Q: What does DFT (PBEsol) give for orthorhombic LaAuO3 (No. 40)?
A: The formation enthalpy is -1.96 eV atom⁻¹.